LaOSe2Sn (P4/nmm, #129) was studied in r2SCAN+rVV10, where its interband ε2 at 3 eV equals 6.4 and its interband ε2 at 5 eV equals 8.4. AsU (R-3m, #166) was studied in DFT-r2SCAN, where its interband ε2 at 3 eV equals 9.3 and its interband ε2 at 5 eV equals 9.2. In2Mg (P2/m, #10) was studied in DFT-r2SCAN, where its interband ε2 at 0.5 eV equals 161, its interband ε2 at 0.75 eV equals 102, its interband ε2 at 1 eV equals 67, its interband ε2 at 1.25 eV equals 49, its interband ε2 at 1.5 eV equals 36 and its interband ε2 at 2 eV equals 16. Ge2Rh3Sc (P63/mmc, #194) was studied in DFT-r2SCAN, where its interband ε2 at 0.5 eV equals 38, its interband ε2 at 0.75 eV equals 12, its interband ε2 at 1 eV equals 23, its interband ε2 at 1.25 eV equals 25, its interband ε2 at 1.5 eV equals 21 and its interband ε2 at 2 eV equals 16. Within DFT-r2SCAN, Tb2Ni3B6 (Cmmm) is found to have an interband ε2 at 3 eV of 12 and an interband ε2 at 5 eV of 6.3. Within DFT-r2SCAN, Au2Ba3Zn4 (C2/m, #12) is found to have an interband ε2 at 0.5 eV of 50, an interband ε2 at 0.75 eV of 35, an interband ε2 at 1 eV of 35, an interband ε2 at 1.25 eV of 28, an interband ε2 at 1.5 eV of 17 and an interband ε2 at 2 eV of 10. HfRhPtIn (I-4m2) was studied in DFT-r2SCAN, where its interband ε2 at 3 eV equals 17 and its interband ε2 at 5 eV equals 12. Au2Bi2In (P63/mmc, #194) was studied in r2SCAN+rVV10, where its interband ε2 at 0.5 eV equals 95, its interband ε2 at 0.75 eV equals 49, its interband ε2 at 1 eV equals 42, its interband ε2 at 1.25 eV equals 46, its interband ε2 at 1.5 eV equals 37 and its interband ε2 at 2 eV equals 20. Within DFT-r2SCAN, PRhSc (P-62m, #189) is found to have an interband ε2 at 0.5 eV of 31, an interband ε2 at 0.75 eV of 20, an interband ε2 at 1 eV of 12, an interband ε2 at 1.25 eV of 12, an interband ε2 at 1.5 eV of 15 and an interband ε2 at 2 eV of 15. Within DFT-r2SCAN, AuCu15Zn4 (P4/mmm, #123) is found to have an interband ε2 at 3 eV of 6.5 and an interband ε2 at 5 eV of 6.1. Within DFT-r2SCAN, GeIr4La2P3 (P-4m2, #115) is found to have an interband ε2 at 0.5 eV of 39, an interband ε2 at 0.75 eV of 22, an interband ε2 at 1 eV of 18, an interband ε2 at 1.25 eV of 24, an interband ε2 at 1.5 eV of 21 and an interband ε2 at 2 eV of 14. Cu6ZnIn (Pmm2) was studied in DFT-r2SCAN, where its interband ε2 at 0.5 eV equals 17, its interband ε2 at 0.75 eV equals 25, its interband ε2 at 1 eV equals 27, its interband ε2 at 1.25 eV equals 17, its interband ε2 at 1.5 eV equals 12 and its interband ε2 at 2 eV equals 4.0. Within DFT-r2SCAN, InNi2Tb2 (Cmmm, #65) is found to have an interband ε2 at 0.5 eV of 62, an interband ε2 at 0.75 eV of 48, an interband ε2 at 1 eV of 29, an interband ε2 at 1.25 eV of 24, an interband ε2 at 1.5 eV of 23 and an interband ε2 at 2 eV of 16. Within DFT-r2SCAN, Pd8Ti (I4/mmm, #139) is found to have an interband ε2 at 0.5 eV of 72, an interband ε2 at 0.75 eV of 54, an interband ε2 at 1 eV of 42, an interband ε2 at 1.25 eV of 38, an interband ε2 at 1.5 eV of 38 and an interband ε2 at 2 eV of 29. Ga4PdRu3 (Pmmm, #47) was studied in DFT-r2SCAN, where its interband ε2 at 0.5 eV equals 37, its interband ε2 at 0.75 eV equals 32, its interband ε2 at 1 eV equals 18, its interband ε2 at 1.25 eV equals 13, its interband ε2 at 1.5 eV equals 12 and its interband ε2 at 2 eV equals 15. Within DFT-r2SCAN, BaInAl (Pnma) is found to have an interband ε2 at 0.5 eV of 25, an interband ε2 at 0.75 eV of 21, an interband ε2 at 1 eV of 19, an interband ε2 at 1.25 eV of 28, an interband ε2 at 1.5 eV of 31 and an interband ε2 at 2 eV of 29. Ga6Rh4Y (P-6m2, #187) was studied in DFT-r2SCAN, where its interband ε2 at 3 eV equals 11 and its interband ε2 at 5 eV equals 8.8. Within DFT-r2SCAN, Mg2Sn2Zn (Ibam, #72) is found to have an interband ε2 at 3 eV of 16 and an interband ε2 at 5 eV of 3.0. Rh2AuSn2 (P4/mbm) was studied in DFT-r2SCAN, where its interband ε2 at 0.5 eV equals 27, its interband ε2 at 0.75 eV equals 34, its interband ε2 at 1 eV equals 18, its interband ε2 at 1.25 eV equals 14, its interband ε2 at 1.5 eV equals 15 and its interband ε2 at 2 eV equals 16. Al4AuY (Cmcm, #63) was studied in DFT-r2SCAN, where its interband ε2 at 3 eV equals 20 and its interband ε2 at 5 eV equals 6.4. Within DFT-r2SCAN, BaCa2PtSr (P4/mmm, #123) is found to have an interband ε2 at 3 eV of 4.4 and an interband ε2 at 5 eV of 2.7. Cu2GaZn3 (C2/m, #12) was studied in DFT-r2SCAN, where its interband ε2 at 0.5 eV equals 57, its interband ε2 at 0.75 eV equals 45, its interband ε2 at 1 eV equals 36, its interband ε2 at 1.25 eV equals 26, its interband ε2 at 1.5 eV equals 22 and its interband ε2 at 2 eV equals 27. Ag3Zn8 (C2/m) was studied in DFT-r2SCAN, where its interband ε2 at 3 eV equals 8.8 and its interband ε2 at 5 eV equals 2.4. GeRh2Y2 (C2/c, #15) was studied in DFT-r2SCAN, where its interband ε2 at 0.5 eV equals 50, its interband ε2 at 0.75 eV equals 44, its interband ε2 at 1 eV equals 37, its interband ε2 at 1.25 eV equals 26, its interband ε2 at 1.5 eV equals 23 and its interband ε2 at 2 eV equals 16.